Simulation summary

With r²SCAN+D3(BJ), we obtain for orthorhombic black elemental phosphorus (ε_[100] = -1.5%, uniaxial) a longest distance from P to its first shell of neighbours of 2.249 Å and a mean transverse strain of 0.589 %.